{"compound": "triclinic V4Mo2O13", "space_group": "P1, No. 1", "method": "r2SCAN+U", "remark": "the magnetic order is undecided", "net magnetic moment [μB/formula unit]": 6.00}
{"compound": "monoclinic K2MoO4", "space_group": "C2/m, No. 12", "method": "hybrid DFT (HSE06)", "net magnetic moment [μB/formula unit]": 0.00}
{"compound": "orthorhombic Cs2AuRhO4", "space_group": "Amm2, No. 38", "method": "DFT (r2SCAN)", "net magnetic moment [μB/formula unit]": 0.00}
{"compound": "CdI2-type IrTe2", "method": "optB86b-vdW", "net magnetic moment [μB/formula unit]": 0.00}
{"compound": "orthorhombic CrMn2GaN", "space_group": "Pmm2, No. 25", "method": "DFT (LDA)", "remark": "another spin order may be lower", "net magnetic moment [μB/formula unit]": 1.77}
{"compound": "K2NiF4-type CaNdAlO4", "space_group": "I4mm, No. 107", "method": "hybrid DFT (HSE06)", "remark": "4f moments left out", "net magnetic moment [μB/formula unit]": 0.00}
{"compound": "tetragonal Li2BaTiS4", "space_group": "I-42m, No. 121", "method": "r2SCAN+rVV10", "net magnetic moment [μB/formula unit]": 0.00}
{"compound": "trigonal FeMnCo2Ni8", "space_group": "P-31m, No. 162", "method": "WC", "remark": "another spin order may be lower", "net magnetic moment [μB/formula unit]": 13.78}
{"compound": "cubic CaCd7Te8", "space_group": "F-43m, No. 216", "method": "r2SCAN+rVV10", "net magnetic moment [μB/formula unit]": 0.00}
{"compound": "trigonal SrCa2Bi2", "space_group": "P-3m1, No. 164", "method": "r2SCANh", "net magnetic moment [μB/formula unit]": 0.00}
{"compound": "tetragonal ZrP2S6", "space_group": "P42/m, No. 84", "method": "DFT (r2SCAN)", "net magnetic moment [μB/formula unit]": 0.00}
{"compound": "monoclinic MgHfO3", "space_group": "Pc, No. 7", "method": "DFT (r2SCAN)", "net magnetic moment [μB/formula unit]": 0.00}
{"compound": "rutile HfO2", "method": "r2SCANh", "net magnetic moment [μB/formula unit]": 0.00}
{"compound": "monoclinic LiV2O2(BO3)", "space_group": "P21/c, No. 14", "method": "r2SCAN+U", "net magnetic moment [μB/formula unit]": 0.00}
{"compound": "monoclinic NaAg2NiF6", "space_group": "P21/c, No. 14", "method": "r2SCAN+U", "net magnetic moment [μB/formula unit]": 3.0}
{"compound": "zinc-blende AlP", "method": "r2SCAN+rVV10", "net magnetic moment [μB/formula unit]": 0.00}
{"compound": "orthorhombic Mo2NbVSe8", "space_group": "Pmm2, No. 25", "method": "HSE06+D3(BJ)", "remark": "another spin order may be lower", "net magnetic moment [μB/formula unit]": 1.65}
{"compound": "rhombohedral Ag6CuF12", "space_group": "R-3, No. 148", "method": "DFT (r2SCAN)", "net magnetic moment [μB/formula unit]": 1.00}
{"compound": "trigonal Sr3HfV2O9", "space_group": "P-3m1, No. 164", "method": "DFT (r2SCAN)", "remark": "the magnetic order is undecided", "net magnetic moment [μB/formula unit]": 2.00}
{"compound": "monoclinic KFe2(HSeO3)(SeO3)3", "space_group": "P2, No. 3", "method": "r2SCAN+U", "net magnetic moment [μB/formula unit]": 0.00}
{"compound": "cubic Sc3ZrN3", "space_group": "I-43m, No. 217", "method": "DFT (r2SCAN)", "net magnetic moment [μB/formula unit]": 0.00}
{"compound": "Ti25W5N29", "space_group": "P4/m", "method": "DFT (r2SCAN)", "net magnetic moment [μB/formula unit]": 0.00}
{"compound": "Co2AgCu3", "space_group": "Pm", "method": "DFT (r2SCAN)", "remark": "another spin order may be lower", "net magnetic moment [μB/formula unit]": 3.62}
{"compound": "Hf4Fe4Cu2Rh2AlIn3", "space_group": "Fmm2", "method": "HSE12s", "remark": "another spin order may be lower", "net magnetic moment [μB/formula unit]": 5.40}